{"formula": "triclinic NSOF7", "sg": "P1, triclinic", "xc": "a learned potential, harmonic, on a structure that the potential relaxed and DFT didn't", "first phononic band gap edge ratio from a machine-learned interatomic potential (upper/lower, 1 when there is no gap)": 1.48, "ZPE (MLIP) [meV/atom]": 81.9, "S_vib (298 K, MLIP) [J/(mol K)]": 284}
{"formula": "trigonal Ag2Zn", "sg": "P-3m1, trigonal", "xc": "r2SCAN meta-GGA", "ΔE_hull [meV/atom]": 31, "atomisation energy per atom [eV per atom]": 2.41, "electronic density of states at the Fermi level N(EF) [per eV per atom]": 0.28, "γ_bare [mJ/(mol K²)]": 1.95, "crystallographic density Dx [g/cm³]": 9.57}
{"formula": "tetragonal HfInN2", "sg": "P4/mmm, tetragonal", "xc": "DFT (PBEsol)", "mean coefficient of linear thermal expansion at T = 300 K [×10⁻⁶ K⁻¹]": 9.695, "Grüneisen γ(300 K)": 2.068, "heat capacity at constant pressure (300 K) [J/(mol K)]": 86.76, "entropy S at T = 298.15 K [J/(mol K)]": 100.36}
{"formula": "9R sodium (Na)", "xc": "r2SCAN meta-GGA", "ΔE_hull [meV/atom]": 0.0, "atomisation energy per atom [eV per atom]": 1.08, "electronic density of states at the Fermi level N(EF) [per eV per atom]": 0.45, "γ_bare [mJ/(mol K²)]": 1.07, "crystallographic density Dx [g/cm³]": 1.01, "measured": "Na (Im-3m): cohesive energy = 1.112 eV per atom (sublimation enthalpy), density = 970 kg/m³ (at STP); Na (phase not stated): Sommerfeld coefficient = 1.37 mJ/(mol K²) (bcc possibly partly transformed to hcp)"}
{"formula": "orthorhombic SrNb8O14", "sg": "Pbam, orthorhombic", "xc": "r2SCAN meta-GGA", "vibrational entropy at 50 K [J/(mol K)]": 23, "vibrational entropy at 100 K [J/(mol K)]": 92, "vibrational entropy at 200 K [J/(mol K)]": 269, "vibrational entropy at 298 K [J/(mol K)]": 430, "vibrational entropy at 600 K [J/(mol K)]": 777, "vibrational entropy at 1000 K [J/(mol K)]": 1058}
{"formula": "orthorhombic Y4AsTe3", "sg": "Cmmm, orthorhombic", "xc": "r2SCAN, harmonic, at constant volume", "lattice specific heat at 298 K in the harmonic approximation (r2SCAN) [J/(mol K)]": 192.8}
{"formula": "RhCu7", "sg": "Fm-3m", "xc": "PBEsol+DMFT", "γel [mJ/(mol K²)]": 10.272}
{"formula": "La4ZnGa2", "sg": "R-3m", "xc": "r2SCAN meta-GGA", "ΔE_hull [meV/atom]": 66, "atomisation energy per atom [eV per atom]": 3.72, "electronic density of states at the Fermi level N(EF) [per eV per atom]": 0.92, "γ_bare [mJ/(mol K²)]": 15.26, "crystallographic density Dx [g/cm³]": 6.14}
{"formula": "monoclinic Y2RhGeSi", "sg": "C2/m, monoclinic", "xc": "r2SCAN meta-GGA", "ΔE_hull [meV/atom]": 89, "atomisation energy per atom [eV per atom]": 5.45, "electronic density of states at the Fermi level N(EF) [per eV per atom]": 0.41, "γ_bare [mJ/(mol K²)]": 4.80, "crystallographic density Dx [g/cm³]": 6.24}
{"formula": "monoclinic ZrMo2Se8", "sg": "C2/m, monoclinic", "xc": "PBEsol+DMFT", "γel [mJ/(mol K²)]": 15.41}
{"formula": "tetragonal ZnGaAl2", "sg": "P4/mmm, tetragonal", "xc": "r2SCAN meta-GGA", "ΔE_hull [meV/atom]": 76, "atomisation energy per atom [eV per atom]": 2.80, "electronic density of states at the Fermi level N(EF) [per eV per atom]": 0.33, "γ_bare [mJ/(mol K²)]": 3.08, "crystallographic density Dx [g/cm³]": 4.96}
{"formula": "tetragonal Y3Rh4Zn", "sg": "P4/mmm, tetragonal", "xc": "r2SCAN meta-GGA", "ΔE_hull [meV/atom]": 55, "atomisation energy per atom [eV per atom]": 5.19, "electronic density of states at the Fermi level N(EF) [per eV per atom]": 0.32, "γ_bare [mJ/(mol K²)]": 6.08, "crystallographic density Dx [g/cm³]": 8.48}
{"formula": "monoclinic Ti3AlN", "sg": "C2/m, monoclinic", "xc": "r2SCAN meta-GGA", "ΔE_hull [meV/atom]": 71, "atomisation energy per atom [eV per atom]": 5.50, "electronic density of states at the Fermi level N(EF) [per eV per atom]": 0.43, "γ_bare [mJ/(mol K²)]": 5.05, "crystallographic density Dx [g/cm³]": 4.40}
{"formula": "rhombohedral Pd2PtBi4", "sg": "R-3m, rhombohedral", "xc": "r2SCAN meta-GGA", "ΔE_hull [meV/atom]": 66, "atomisation energy per atom [eV per atom]": 3.51, "electronic density of states at the Fermi level N(EF) [per eV per atom]": 0.51, "γ_bare [mJ/(mol K²)]": 8.40, "crystallographic density Dx [g/cm³]": 12.15, "SOC-corrected formation energy [eV per atom]": -0.157}
{"formula": "orthorhombic LaCu2Ag", "sg": "Cmcm, orthorhombic", "xc": "r2SCAN meta-GGA", "ΔE_hull [meV/atom]": 41, "atomisation energy per atom [eV per atom]": 3.81, "electronic density of states at the Fermi level N(EF) [per eV per atom]": 0.47, "γ_bare [mJ/(mol K²)]": 4.48, "crystallographic density Dx [g/cm³]": 7.66}
{"formula": "monoclinic Sr5Pd2", "sg": "C2/c, monoclinic", "xc": "r2SCAN meta-GGA", "ΔE_hull [meV/atom]": 2, "atomisation energy per atom [eV per atom]": 2.86, "electronic density of states at the Fermi level N(EF) [per eV per atom]": 0.55, "γ_bare [mJ/(mol K²)]": 9.03, "crystallographic density Dx [g/cm³]": 4.17}
{"formula": "monoclinic FeOSe", "sg": "P21/c, monoclinic", "xc": "r2SCAN meta-GGA", "constant-volume heat capacity (Cv, 50 K) [J/(mol K)]": 16.2, "constant-volume heat capacity (Cv, 100 K) [J/(mol K)]": 39.6, "constant-volume heat capacity (Cv, 200 K) [J/(mol K)]": 60.9, "constant-volume heat capacity (Cv, 298 K) [J/(mol K)]": 67.8, "constant-volume heat capacity (Cv, 600 K) [J/(mol K)]": 72.9, "constant-volume heat capacity (Cv, 1000 K) [J/(mol K)]": 74.1}
{"formula": "orthorhombic Sc2Ni2Zn", "sg": "Immm, orthorhombic", "case": "-1.5% biaxial strain in the (010) plane", "xc": "PBEsol+DMFT", "γel [mJ/(mol K²)]": 8.390}
{"formula": "SrGeO3", "sg": "C2/c", "xc": "r2SCAN meta-GGA", "constant-volume heat capacity (Cv, 50 K) [J/(mol K)]": 20.5, "constant-volume heat capacity (Cv, 100 K) [J/(mol K)]": 48.0, "constant-volume heat capacity (Cv, 200 K) [J/(mol K)]": 80.0, "constant-volume heat capacity (Cv, 298 K) [J/(mol K)]": 96.5, "constant-volume heat capacity (Cv, 600 K) [J/(mol K)]": 115.0, "constant-volume heat capacity (Cv, 1000 K) [J/(mol K)]": 121.0}
{"formula": "cubic dinickel phosphide (Ni2P)", "sg": "Fm-3m, cubic", "xc": "r2SCAN meta-GGA", "lowest optical-branch frequency at the BZ center (negative for an imaginary mode) [cm^-1]": 235.4, "mean coefficient of linear thermal expansion at T = 300 K [×10⁻⁶ K⁻¹]": 10.29, "Grüneisen γ(300 K)": 1.909, "heat capacity at constant pressure (300 K) [J/(mol K)]": 69.15, "entropy S at T = 298.15 K [J/(mol K)]": 77.25, "measured": "Ni2P (P-62m): linear thermal expansion coefficient = 15.05 10⁻⁶/K (300 to 1073 K), heat capacity = 64.81 J/(mol K) (298 K), standard entropy = 77.4 J/(mol K) (298 K)"}
{"formula": "trigonal Ba3LaFe2O9", "sg": "P-3m1, trigonal", "xc": "r2SCAN+U", "ΔE_hull [meV/atom]": 76, "electronic density of states at the Fermi level N(EF) [per eV per atom]": 0.17, "γ_bare [mJ/(mol K²)]": 6.0, "crystallographic density Dx [g/cm³]": 6.30}
{"formula": "monoclinic Zr2TiWN4", "sg": "C2/m, monoclinic", "case": "-1.5% biaxial strain in the (100) plane", "xc": "PBEsol+DMFT", "γel [mJ/(mol K²)]": 5.400}
{"formula": "monoclinic Nb4Zn", "sg": "C2/m, monoclinic", "xc": "r2SCAN meta-GGA", "ΔE_hull [meV/atom]": 100, "atomisation energy per atom [eV per atom]": 5.42, "electronic density of states at the Fermi level N(EF) [per eV per atom]": 0.96, "γ_bare [mJ/(mol K²)]": 11.30, "crystallographic density Dx [g/cm³]": 8.35}
{"formula": "monoclinic Au2SeS", "sg": "Cm, monoclinic", "xc": "r2SCAN+rVV10", "vibrational entropy at 50 K [J/(mol K)]": 32.0, "vibrational entropy at 100 K [J/(mol K)]": 67.6, "vibrational entropy at 200 K [J/(mol K)]": 120.4, "vibrational entropy at 298 K [J/(mol K)]": 156.4, "vibrational entropy at 600 K [J/(mol K)]": 223.2, "vibrational entropy at 1000 K [J/(mol K)]": 273.6}
{"formula": "tetragonal Cr2CoRh", "sg": "I4/mmm, tetragonal", "xc": "r2SCAN meta-GGA", "ΔE_hull [meV/atom]": 113, "atomisation energy per atom [eV per atom]": 4.25, "electronic density of states at the Fermi level N(EF) [per eV per atom]": 0.86, "γ_bare [mJ/(mol K²)]": 8.08, "crystallographic density Dx [g/cm³]": 8.55}
{"formula": "Ba6PdCu", "sg": "P-31c", "xc": "r2SCAN meta-GGA", "ΔE_hull [meV/atom]": 30, "atomisation energy per atom [eV per atom]": 2.68, "electronic density of states at the Fermi level N(EF) [per eV per atom]": 0.71, "γ_bare [mJ/(mol K²)]": 13.44, "crystallographic density Dx [g/cm³]": 3.98}
{"formula": "CaH2P2O7", "sg": "C2/c", "xc": "r2SCAN meta-GGA", "vibrational entropy at 50 K [J/(mol K)]": 14, "vibrational entropy at 100 K [J/(mol K)]": 49, "vibrational entropy at 200 K [J/(mol K)]": 119, "vibrational entropy at 298 K [J/(mol K)]": 178, "vibrational entropy at 600 K [J/(mol K)]": 319, "vibrational entropy at 1000 K [J/(mol K)]": 449}
{"formula": "monoclinic PdAgGa2", "sg": "C2/m, monoclinic", "xc": "PET-MAD, harmonic, at constant volume, on a structure that the potential relaxed and DFT didn't", "lattice specific heat Cv at 298 K (harmonic phonons, ML potential) [J/(mol K)]": 96.4}
{"formula": "cubic La6MgIn", "sg": "Fm-3m, cubic", "case": "temperature: 300", "xc": "self-consistent phonons (a learned potential corrected by r2SCAN, on DFT's structure as the potential relaxed it when warm)", "lattice vibrational entropy at T = 300 K (SCPH, ML force field corrected to r2SCAN) [J/(mol K)]": 430.4, "minimum T with no imaginary phonon modes (SCPH + r²SCAN-corrected MLIP) [K]": 0.0, "degree of anharmonicity σ at 300 K from SCPH with a machine-learned potential corrected to r2SCAN, neglecting zero-point vibrations": 0.33}
{"formula": "cubic LaY3S4", "sg": "Pm-3m, cubic", "xc": "r2SCAN meta-GGA", "ΔE_hull [meV/atom]": 47, "atomisation energy per atom [eV per atom]": 5.78, "electronic density of states at the Fermi level N(EF) [per eV per atom]": 0.49, "γ_bare [mJ/(mol K²)]": 9.28, "crystallographic density Dx [g/cm³]": 4.97}
{"formula": "orthorhombic ScPtGaGe", "sg": "Amm2, orthorhombic", "xc": "r2SCAN meta-GGA", "ΔE_hull [meV/atom]": 70, "atomisation energy per atom [eV per atom]": 4.94, "electronic density of states at the Fermi level N(EF) [per eV per atom]": 0.40, "γ_bare [mJ/(mol K²)]": 3.76, "crystallographic density Dx [g/cm³]": 9.38, "SOC-corrected formation energy [eV per atom]": -0.829}
{"formula": "rhombohedral Pt3IrS8", "sg": "R-3m, rhombohedral", "xc": "r2SCAN+rVV10", "ΔE_hull [meV/atom]": 63, "atomisation energy per atom [eV per atom]": 4.62, "electronic density of states at the Fermi level N(EF) [per eV per atom]": 0.43, "γ_bare [mJ/(mol K²)]": 12.1, "crystallographic density Dx [g/cm³]": 7.44, "SOC-corrected formation energy [eV per atom]": -0.408}